First-principles data

We ran HSEsol on BaSrCdAs2 (Cmc2_1) and found that its volume of the unit cell is 591.0 Å³ and its number of formula units Z is 4. We ran r²SCAN on La2Al3Ge (P-6m2) and found that its conventional cell volume is 148.0 Å³ and its number of formula units Z is 1. We ran HSE06+D3 on CeRu4P12 (Im-3) and found that its unit-cell volume (Z = 2) is 498.1 Å³. When L12 PtCu3 is calculated with MS0, the unit-cell volume is 48.49 Å³, the number of formula units Z is 1 and the volume per atom is 12.12 Å³. We ran PET-MAD-S 1.6 (machine-learned potential) on K2ClBr (P4mm) and found that its volume of the conventional unit cell (12 atoms) is 349.8 Å³ and its volume per atom is 29.15 Å³. When LiHfIrSn (F-43m) is calculated with r²SCAN, the cell volume V (16 atoms) is 265.6 Å³. We ran rev-vdW-DF2 on NbMoSe4 (Pm) and found that its unit cell volume (Z = 1) is 125.2 Å³ and its volume per atom is 20.86 Å³. We ran OFR2 on Al3B2P3As2 (R3m) and found that its unit cell volume (hexagonal axes, 30 atoms) is 532.2 Å³. We ran r²SCAN on Sr2SnSe3F2 (Pnma) and found that its unit-cell volume (Z = 4) is 735.7 Å³. We ran r²SCAN on Zr2TiSnO8 (C222) and found that its unit cell volume (Z = 2) is 324.4 Å³. We ran PBEsol on Pd4AuGaP (P4/mmm) and found that its conventional cell volume is 104.5 Å³ and its number of formula units Z is 1. When yttrium niobate (P2_1) is calculated with SevenNet-l3i5 (machine-learned potential), the unit cell volume is 150.5 Å³ and the number of atoms in the cell is 12. We ran HSE06 on Cd2Zn3S4Se (I-4m2) and found that its unit cell volume is 452.8 Å³ and its number of formula units Z is 2. When Fe2RhPd3 (Cmmm) is calculated with r²SCAN, the unit cell volume is 169.0 Å³ and the number of atoms in the cell is 12. We ran PBEsol on In8Al2As8BiSb (Pm) and found that its volume of the conventional unit cell is 574.6 Å³, its number of atoms in the cell is 20 and its volume per atom is 28.73 Å³. When CuRhSe2 (R3m) is calculated with r²SCAN, the unit cell volume (hexagonal axes, Z = 3) is 224.8 Å³.